{"formula": "GeAs2", "sg": "Pa-3", "xc": "HSE06", "electronic DOS in a window of about ±0.4 eV centered on the Fermi energy [states/eV per atom]": 0.276}
{"formula": "trigonal SnSi6C", "sg": "No. 156", "case": "point defect Sb_Sn, substitution level 1/4", "xc": "optB88-vdW", "electronic DOS in a window of about ±0.4 eV centered on the Fermi energy [states/eV per atom]": 0.140}